At the r²SCAN level, CaSr2O3 (P-3m1) shows a cell volume (Z = 1) of 96.04 Å³. According to GGA-PBEsol, Fe3CoPtNi (P4mm) has a cell volume of 71.11 Å³ and a number of atoms in the cell of 6. At the WC level, Al2InNP2 (I-4m2) shows a cell volume of 212.2 Å³, a number of formula units Z of 2 and a volume per atom of 17.68 Å³. According to DFT-LDA, HgSn3STe3 (R3m) has a cell volume (hexagonal axes) of 658.8 Å³ and a number of formula units Z of 3.